Q: What does r²SCAN give for Pr2Re3Si5 [No. 128]?
A: The states at the Fermi level is 0.37 per eV per atom.

Q: What does r²SCAN give for Cu2Au3Al [No. 65]?
A: The states at the Fermi level is 0.27 per eV per atom.

Q: What does r²SCAN give for NiRhPdPt [I-4m2]?
A: The states at the Fermi level is 0.93 per eV per atom.

Task: estimate the r2SCAN+rVV10 result for CsPtNpS3 [No. 63].
Answer: states at the Fermi level 0.31 per eV per atom

Q: What does r²SCAN give for VMnNi4 [No. 12]?
A: The states at the Fermi level is 0.81 per eV per atom.

Q: What does r²SCAN give for Y3Mg3IrPd2 [No. 189]?
A: The states at the Fermi level is 0.60 per eV per atom.

Task: estimate the r²SCAN result for CaSc5 [Cm].
Answer: states at the Fermi level 0.75 per eV per atom

Q: What does r²SCAN give for Ti3Au2Zn4 [No. 12]?
A: The states at the Fermi level is 0.54 per eV per atom.

Q: What does r²SCAN give for CaCuAu4 [C2/m]?
A: The states at the Fermi level is 0.25 per eV per atom.

Task: estimate the r²SCAN result for Ba2Au4InAl3 [No. 115].
Answer: states at the Fermi level 0.58 per eV per atom

Q: What does r²SCAN give for Ta4ZnGa [No. 124]?
A: The states at the Fermi level is 0.57 per eV per atom.

Task: estimate the r²SCAN result for Ni3Ir7 [No. 12].
Answer: states at the Fermi level 0.95 per eV per atom